At the r²SCAN+rVV10 level, Rb2TcI2Cl4 in I4/mmm shows an effective mass of electrons in the (001) plane of 6.0 mₑ and a c-axis electron effective mass of 9.4 mₑ.
At the r2SCAN level, Li2AcRhH8 in P-3m1 shows an E(VB) − E(VB−1) of 0.20 eV.
At the HSE06 level, a (110)-oriented YScCu2 surface in P4/mmm (t_film = 9.4 Å) shows a work function Φ of 3.35 eV.
According to HSE06, VO(S2O7)(SO4) in P-1 has an electronic contribution to the dielectric constant of 3.89, an index of refraction (n) of 1.97, an optical anisotropy Δn of 0.577, a below-gap reflectance of 0.107 and a high-frequency polarizability α∞ of 23.6 Å³ per formula unit.
At the r2SCAN level, ErCoSi2 in Cmcm shows an a-axis resistivity at 300 K of 19 μΩ cm, a resistivity ρb at T = 300 K of 71 μΩ cm and a ρ (I ∥ c) at 300 K of 15 μΩ cm.
According to r2SCAN, Zr3Pd2Ga4 in C2/m has an average volume of zirconium atoms by Bader partitioning of 15.0 Å3, an average volume of palladium atoms by Bader partitioning of 20.5 Å3 and an average volume of gallium atoms by Bader partitioning of 17.5 Å3.
At the r2SCAN level, La2Co2Sn in Cmmm shows a magnetic moment of 0.00 Bohr magnetons per atom.
At the r2SCAN level, the neutral Ba vacancy (VBa) in BaAg2SnS4 in I222 (at the Ba-rich extreme) shows a formation energy of 5.46 eV.